Within r2SCAN, MgBe2Se3 (Cc) (at 300 K) is found to have a lattice thermal conductivity along the a axis within a single 100 nm grain of 9.0 W/(m·K), a κL along b in a single 100 nm grain of 8.3 W/(m·K) and a lattice contribution to the thermal conductivity along c within one grain of size 100 nm of 9.0 W/(m·K).

Sc5Al2Te2 (Cmce, no. 64) was studied in r2SCAN, where its occupation n_3d per Sc atom equals 1.9, its normalized first moment of the occupied Sc 3d projected density of states about EF equals -1.70 eV, its occupation n_3p per Al atom equals 2.7, its normalized first moment of the occupied Al 3p projected density of states about EF equals -1.91 eV, its occupation n_5s per Te atom equals 1.7 and its normalized first moment of the occupied Te 5s projected density of states about EF equals -12.56 eV.

CuCr3O8 (C2/m, no. 12) (at a temperature of 300 K) was studied in r²SCAN+U, where its lattice thermal conductivity along the a axis within a single 100 nm grain equals 3.0 W/(m·K), its κL along b in a single 100 nm grain equals 4.1 W/(m·K) and its lattice contribution to the thermal conductivity along c within one grain of size 100 nm equals 1.9 W/(m·K).

K2GeS6O21 (P-3, no. 147) was studied in r²SCAN + spin-orbit coupling, where its VB spin splitting equals 0.00 meV, its α (VB spin splitting) equals 0.00 eV Å, its spin-splitting energy ΔE (CB) equals 0.00 meV and its SOC-induced spin-splitting parameter α (conduction band) equals 0.00 eV Å.

Within r2SCAN, Ba4YIr3O12 (C2/m) is found to have a hull distance of 0.0 meV/atom, a cohesive energy per atom of 5.62 eV atom⁻¹, a density ρ of 7.98 g/cm³ and an energy of formation including the spin-orbit interaction of -2.252 eV atom⁻¹.

SiOTe (P2_1/c, no. 14) was studied in HSE06, where its calculated Eg^dir equals 2.69 eV and its calculated E_gap with SO coupling equals 2.37 eV.

Hf5AlPb2 (I4/mcm, no. 140) was studied in r2SCAN, where its ε″ (interband, 3 eV) equals 13 and its ε″ (interband, 5 eV) equals 9.8.

Na3GaV2O4 (R-3m, no. 166) was studied in r2SCAN, where its ratio of the second-largest to the largest principal plasma energy equals 0.98, its flat-surface absorptance averaged over the solar spectrum equals 42 %, its visible light transmittance of a film 10 nm thick equals 84 %, its plasmonic quality factor −ε1/ε2 at 633 nm equals 2.18, its optical reflectance for 633 nm light equals 62 % and its average interband ε2 from 800 to 2500 nm equals 9.1.

CrFeB (Pnma, no. 62) was studied in r2SCAN, where its calculated band gap equals 0.00 eV.

Interstitial N (N_i) in Ba3P6O6N8 (P-3, no. 147) was studied in HSE06 (remark: further charges may be stable), where its transition level (-/3-) above Ev equals 2.21 eV and its transition level (-/3-) below Ec equals 3.82 eV.

Within r2SCAN, AlPO4 (021) (P2, no. 3) (remark: may be polar) is found to have a surface energy of 1.01 J/m^2.

PbMoF6 (P312, no. 149) (+3% strain along [0001], no Poisson relaxation) was studied in r2SCAN, where its total magnetic moment per atom equals 0.25 μB/atom.

C12H16O2 (P2_1/c, no. 14) was studied in r²SCAN+rVV10, where its electron effective mass at 7° from the c axis equals 3.7 m₀, its electron effective mass along [010] equals 7.0 m₀ and its effective electron mass at 7° to the a* axis equals 30 m₀.

Within r²SCAN+D3(BJ), NbTe2Br2 (P-1) (on the lattice of NbSe2Br2) is found to have a lowest optical-branch frequency at the BZ center (negative for an imaginary mode) of 69.26 1/cm.

Within HSE06 + spin-orbit coupling, conduction electrons in InIrSe3 (R-3, no. 148) is found to have a highest power factor normalised by the relaxation time at 300 K of 7.9 ×10¹⁰ W/(m K² s), a highest power factor normalised by the relaxation time at 600 K of 20 ×10¹⁰ W/(m K² s) and a highest power factor normalised by the relaxation time at 900 K of 31 ×10¹⁰ W/(m K² s).

Pt5Co2Sn (I4/mmm) was studied in MACE-MPA-0 (machine-learned potential), where its mean atomic volume equals 15.2 Å^3/atom.